[r²SCAN] CuS2O7 [P-1], at 300 K: volumetric heat capacity at constant volume = 1.94 MJ/(m³ K)